crystal & space group & system & functional & result \\
\hline
MgVN2 & R-3m & - & RPA@r2SCAN & formation energy -1.0 eV per atom \\
VIr3 & Pm-3m & - & PBEsol with spin–orbit coupling & plasma energy 5.2 eV; root mean square Fermi speed 0.53 ×10⁶ m/s; coupling weighted logarithmic mean phonon energy 19 meV; coupling weighted root mean square phonon energy 21 meV; lambda times mean square phonon energy 120 meV²; phonon energy below which half of lambda lies 20 meV \\
Nb$_{4}$ZnGeC$_{2}$ & P-6m2 & using the Nb$_{4}$AlGeC$_{2}$ cell parameters & r2SCAN & density of states within about 0.2 eV of the Fermi level 0.421 states/eV per atom \\
InNbO$_{3}$ & R3m & - & MACE-MPA-0 (machine-learned potential) & formation energy -2.1 eV per atom \\
RbMgZnBr5 & C2/c & - & HSE06 & theoretical band gap 4.7 eV \\
HfCu2Ga2 & P4/nmm & - & r2SCAN & interband ε2 (3 eV) 14; interband ε2 (5 eV) 9.3 \\
P & P63/mmc & gap: own, wavelength: 193, period: 100, width: 30, height: 150 & Meep, on r2SCAN+D4 & wire-grid extinction ratio at 193 nm 25.3 dB; wire-grid transmittance at 193 nm 30 % \\
C10H12CdN10O4S2 & P21/c & - & r2SCAN+rVV10 & mean Bader basin volume (Cd) 15.5 Å³; mean Bader basin volume (C) 8.4 Å³; mean Bader basin volume (O) 16.9 Å³; mean Bader basin volume (N) 14.1 Å³; mean Bader basin volume (H) 5.1 Å³; mean Bader basin volume (S) 30.5 Å³ \\
La2RuC & Immm & - & PBEsol & formation energy -0.1 eV per atom \\
Mg$_{3}$Ni$_{4}$In & P4/mmm & - & r2SCAN & permittivity at 633 nm (ε1) -6.0; permittivity at 633 nm (ε2) 11 \\
Pd9PtZn2 & P4/mmm & - & r2SCAN & elastic constant (C11) 222 GPa; elastic constant (C12) 170 GPa; elastic constant (C13) 161 GPa; elastic constant (C33) 220 GPa; elastic constant (C44) 71.5 GPa; elastic constant (C66) 76.0 GPa \\
Rb$_{2}$PdCl$_{4}$ & P4/mmm & - & r2SCAN with spin–orbit coupling & valence spin splitting 0.00 meV; valence spin splitting coefficient α 0.00 eV Å; conduction spin splitting 0.00 meV; conduction spin splitting coefficient α 0.00 eV Å \\
scheelite LuVO$_{4}$ & - & Cr dopant on a Lu site & r2SCAN with HSE06 band edges & emission width at 300 K (electron capture at charge +1) 0.65 eV \\
KCr(CO$_{3}$)$_{2}$ & R-3 & - & r2SCAN+U & electrons per atom (filled shells, K 3p) 6.0; band centre from the valence band top (filled shells, K 3p) -11.44 eV; electrons per atom (filled shells, Cr 3d) 4.1; band centre from the valence band top (filled shells, Cr 3d) -2.02 eV; electrons per atom (filled shells, C 2p) 1.4; band centre from the valence band top (filled shells, C 2p) -6.45 eV \\
Rb$_{3}$(CO$_{3}$)F & R-3c & - & HSE06 & electronic permittivity 2.23; refractive index 1.49; birefringence 0.076; reflectance below the gap 0.039; electronic polarisability 10.4 Å³ per formula unit \\
Sc(BH4)3 & Fm-3c & - & r2SCAN with spin–orbit coupling & conduction spin splitting coefficient α 0.00 eV Å \\